{"compound": "Ga4SnSb2Se", "space_group": "I-42m", "method": "r²SCAN+rVV10", "energy of the cheapest swap of two unlike atoms [eV]": 0.24}
{"compound": "tantalum niobium carbide Ta4Nb2C5", "space_group": "C2/m, #12", "method": "BEEF-vdW", "calculated band gap [eV]": 0.00}
{"compound": "calcium gallium germanide CaGaGe3", "space_group": "P21/m, #11", "method": "r²SCAN", "mean Bader basin volume (Ca) [Å³]": 14.4, "mean Bader basin volume (Ga) [Å³]": 19.5, "mean Bader basin volume (Ge) [Å³]": 26.4}
{"compound": "AgGeSeF", "space_group": "P4/nmm, #129", "method": "LDA", "hole mass (harmonic mean over directions) [m_e]": 0.396}